DFT results

Pnma PtSi(101) on P212121 As2O5(100) / r2SCAN+rVV10 / minimum interfacial distance 1.64 angstrom / interface dipole -1.05 eV
PdSrBaO3 (Imm2) / r2SCAN (remark: without LO-TO splitting) / highest phonon wavenumber at q = 0 (without LO–TO splitting) 555 cm^-1
Rh2CoMn3As3 (Amm2) / r2SCAN / partial DOS of Mn 3d states at E_F per eV and Mn atom 0.50 / partial DOS of Co 3d states at E_F per eV and Co atom 0.93 / partial DOS of Rh 4d states at E_F per eV and Rh atom 0.64 / partial DOS of As 4s states at E_F per eV and As atom 0.034 / partial DOS of As 4p states at E_F per eV and As atom 0.32
W2ZnCuO8 (P1) / r2SCAN / calculated energy gap of the non-polar reference 0.79 eV
a-Ti–O (33.3 at.% Ti and 66.7 at.% O), nitrogen interstitial, arithmetic mean over sites / r2SCAN (remark: the same calculation in HSE06 failed its lab check; a learned potential made the glass) / transition level ε(0/1+) measured from the VBM 1.55 eV / transition level ε(1-/0) measured from the VBM 2.07 eV / transition level ε(2-/1-) measured from the VBM 2.90 eV / transition level ε(3-/2-) measured from the VBM 1.73 eV / transition level ε(2-/0) measured from the VBM 2.48 eV / transition level ε(3-/1-) measured from the VBM 2.31 eV
PtBa2Ge (R3m) / r2SCAN+rVV10 / average Bader volume per Ba atom 48.4 Å³ / average Bader volume per Pt atom 29.9 Å³ / average Bader volume per Ge atom 26.0 Å³
Ta2SiC (P63/mmc) / r2SCAN / DOS(E_F) (with SOC) 0.28 per eV per atom / spin-orbit-corrected cohesive energy E_coh 7.39 eV/atom
downeyite (SeO2), ion: O, by: vacancy, directions: 1 / r2SCAN+rVV10 (on a learned potential's structures, which DFT didn't relax again where its forces were small, with any size correction from that potential's own relaxations) / O vacancy migration barrier along the lowest-energy path 0.61 eV
KCrW2O8 (P-3m1) / r2SCAN+U shifted to the HSE06 gap / threshold energy for direct absorption of 1 per micrometer 4.89 eV / calculated onset energy in excess of the band gap E_g 0.22 eV / threshold energy for direct absorption of 10 per micrometer 5.51 eV / direct contribution to the absorption coefficient at 589 nm 0.00 per μm / theoretical maximum power conversion efficiency of a 0.5 μm thick solar cell from direct absorption 0.0 %
ZrCaGeO5 (P-1) / r2SCAN / bulk modulus B 111 GPa
Mo2Cs3Br9 (P63/mmc) / r2SCAN+U+rVV10 / heat of formation -1.47 eV/atom
Rh2MnSc (P4/mmm) / PBEsol / bulk modulus B 174 GPa
AgBa2NaO4 (P4/mmm), temp. 600 K / r2SCAN / phonon frequency at which cumulative κ_lat reaches 50% of the total 68 cm^-1 / phonon frequency at which cumulative κ_lat reaches 90% of the total 265 cm^-1
BeNaAs (P63/mmc), hole carriers / HSE06 + spin-orbit coupling / peak τ-scaled power factor σS²/τ at 300 K under the constraint abs(S) ≥ 100 μV K⁻¹ 6.8 ×10¹⁰ W/(m K² s) / peak τ-scaled power factor σS²/τ at 600 K under the constraint abs(S) ≥ 100 μV K⁻¹ 30 ×10¹⁰ W/(m K² s)
Zr2PdSi2 (Immm) / HISS / calculated E_g 0.00 eV
Mg2Cu3SbO6 (R-3c) / r2SCAN + spin-orbit coupling (remark: The undoped crystal's own electrons and holes change the coefficient by 10 μV/K or more up to 10¹⁸ per cm³ at 900 K, and the second set's often at heavier doping and lower temperature too. Those values hang on the gap, and on giving electrons and holes the same relaxation time. r2SCAN usually makes a gap too narrow. HSE06 gives these bands a gap of 2.50 eV) / thermoelectric power of the undoped crystal at 900 K -493 uV/K
AgIn0.25As0.75Se2 (R-3m), random solid solution / r2SCAN (remark: The cell didn't keep the structure that is given, since it was strained by 4%, so its values are those of a distorted form) / heat of mixing -26.8 meV atom⁻¹ / enthalpic interaction parameter -0.572 eV per shared site / density ρ 6.26 g cm⁻³ / volume expansion relative to Vegard's rule 7.3 %
CdZnGa4O8 (R3m) / HSE06 / calculated E_g 2.70 eV
TaSr2O3N (Cmcm), hole carriers / HSE06 + spin-orbit coupling / thermopower at 900 K for a doping level of 1e+18 cm⁻³ 629 uV/K / thermopower at 900 K for a doping level of 1e+19 cm⁻³ 430 uV/K / thermopower at 900 K for a doping level of 1e+20 cm⁻³ 233 uV/K / thermopower at 900 K for a doping level of 1e+21 cm⁻³ 63 uV/K
Co2MgS4 (Fd-3m), temp. 600 K / r2SCAN / phonon frequency at which cumulative κ_lat reaches 50% of the total 72 cm^-1 / phonon frequency at which cumulative κ_lat reaches 90% of the total 210 cm^-1
IrRuSr2Si2 (P-4m2) / r2SCAN / DOS(E_F) (with SOC) 0.42 per eV per atom
AuRuV (P4/nmm) / r2SCAN / partial DOS of V 3d states at E_F per eV and V atom 0.48 / partial DOS of Ru 4d states at E_F per eV and Ru atom 0.55 / partial DOS of Au 5d states at E_F per eV and Au atom 0.11
SnNi3O5 (Pm) / r2SCAN+U+rVV10 / density ρ 6.83 g cm⁻³ / decomposition energy ΔE_d (compound minus competing phases) 36 meV atom⁻¹
SnCdAg2Se4 (I-42m), (001) face, top layer a half-occupied layer of Ag, then 2 Se / r2SCAN+rVV10 / direction-averaged surface stress (tensile positive) 0.3 N/m
InZnPtLa2 (P21/m) / r2SCAN / abs. cross section per particle volume (small sphere in water, 400–700 nm) 19 μm²/μm³ / abs. cross section per particle volume (small sphere in water, 700–1350 nm) 5.3 μm²/μm³
C10H12N2O3S (P-1) / HSE06 / calculated minimum vertical gap between the valence and conduction bands 2.84 eV / calculated band-gap energy (incl. SOC) 2.81 eV
RuK2ONI5 (Pnma) / r2SCAN+rVV10 shifted to the HSE06 gap / calculated onset energy in excess of the band gap E_g 0.25 eV / threshold energy for direct absorption of 10 per micrometer 2.77 eV / direct contribution to the absorption coefficient at 589 nm 0.00 per μm / theoretical maximum power conversion efficiency of a 0.5 μm thick solar cell from direct absorption 11.9 %
GaZn3Sr2 (Fmmm) / r2SCAN / luminous transmittance of a 10 nm thick film 55 % / width of the hyperbolic region 0.00 eV / mean imaginary part of the interband dielectric function from 800 to 2500 nm 34
AgBa2O (P21/c) / r2SCAN+rVV10 / electronic density of states at the Fermi level N(E_F) 0.53 per eV per atom
BiSr4NTe (I4mm), conduction electrons / HSE06 + spin-orbit coupling / maximum power factor divided by relaxation time at 300 K 2.7 ×10¹⁰ W/(m K² s) / maximum power factor divided by relaxation time at 600 K 9.1 ×10¹⁰ W/(m K² s) / maximum power factor divided by relaxation time at 900 K 18 ×10¹⁰ W/(m K² s)
SrMnGe (P4/nmm) / r2SCAN+rVV10 / zz component of the Sr electric-field-gradient tensor in its principal axis system 1.71 ×10²¹ V/m² / Sr quadrupolar asymmetry parameter η_Q 0.00 / magnitude of the Sr quadrupole coupling constant 12.6 MHz / Sr NQR frequency ν_NQR (highest line) 2.11 MHz / zz component of the Mn electric-field-gradient tensor in its principal axis system 1.29 ×10²¹ V/m² / Mn quadrupolar asymmetry parameter η_Q 0.00
fluorite-type SrCl2 (Fm-3m), -2.4% uniaxial deformation along [110] / r2SCAN+D3(BJ) (remark: without LO-TO splitting) / highest phonon wavenumber at q = 0 (without LO–TO splitting) 193 cm^-1